Simulation summary

- Nd2CuO4 (Cmce): r2SCAN meta-GGA antiferromagnetic ordering temperature in the absence of 4f moments 242 K, mean-field transition temperature TMF without 4f moments 449 K, Weiss constant θ without 4f-electron moments -207 K, spin-wave bandwidth 460 meV, spin-wave velocity vsw (maximum) 160 km s⁻¹
- Tm2Cu2O5 (Pna21): r2SCAN+U antiferromagnetic ordering temperature in the absence of 4f moments 24 K, mean-field transition temperature TMF without 4f moments 61 K, Weiss constant θ without 4f-electron moments 56 K, spin-wave bandwidth 60 meV, spin-wave velocity vsw (maximum) 2.4 km s⁻¹, magnon velocity (minimum) 0.80 km s⁻¹
- Sr2Pb2HoCu3O8 (P4/mmm): r2SCAN meta-GGA antiferromagnetic ordering temperature in the absence of 4f moments 235 K, mean-field transition temperature TMF without 4f moments 396 K, Weiss constant θ without 4f-electron moments -330 K, spin-wave bandwidth 466 meV, spin-wave velocity vsw (maximum) 140 km s⁻¹, magnon velocity (minimum) 3.8 km s⁻¹